Simulation summary

crystal  symmetry  method  result
CoRuP2  P21/m  MACE-MPA-0 (machine-learned potential)  volume of the unit cell (Z = 2) 101.3 Å³
LaTi2Zn9  R-3m  r2SCAN  cell volume (hexagonal axes, Z = 3) 583.9 Å³